DFT results

## C5H6N2S in C2/c
r2SCAN+rVV10 results
energy of formation: -0.1 eV per atom

## Tm5Ru2 intermetallic in C2/c
DFT (r2SCAN) results
energy of formation: -0.4 eV per atom

## Sc6TiV3Ag2 intermetallic in I4mm
MACE-MPA-0 (machine-learned potential) results
remark: not the ground state
energy of formation: 0.1 eV per atom

## Li2Zr2O3 in R-3m
DFT (r2SCAN) results
energy of formation: -2.3 eV per atom

## rubidium niobium oxide Rb3Nb5O14 in P31m
DFT (r2SCAN) results
energy of formation: -2.8 eV per atom

## scandium germanide Sc5Ge3 in P63/mcm
hybrid DFT (HSE06) results
energy of formation: -0.9 eV per atom

## MgCuSi4O10 in P4/ncc
r2SCAN+U results
energy of formation: -2.8 eV per atom

## beta-MnB
DFT (r2SCAN) results
energy of formation: -0.5 eV per atom
experiment: formation enthalpy = -75.3 kJ/mol, or -0.39 eV/atom (orthorhombic, 298.15 K)

## CaFe2Ni3 intermetallic in P6/mmm
DFT-LDA results
remark: doubtful: it includes the strain energy of another functional's geometry
energy of formation: 0.0 eV per atom

## CaAuBi intermetallic in P4/nmm
DFT (PBEsol) results
energy of formation: -0.6 eV per atom

## Sc4Ni5Al intermetallic in P4/mmm
DFT (r2SCAN) results
energy of formation: -0.5 eV per atom

## TiAl intermetallic in Pnma
DFT (r2SCAN) results
energy of formation: -0.4 eV per atom
experiment: TiAl (P4/mmm): formation enthalpy = -75.32 kJ/mol